First-principles data

Formula	Symmetry	System	Method	r2SCAN-based isotropic Migdal–Eliashberg critical temperature corrected for spin-orbit interaction where applicable [K]
Sc₄GeS₃	#65	spin-orbit: if heavy	isotropic Eliashberg theory in r2SCAN	0.1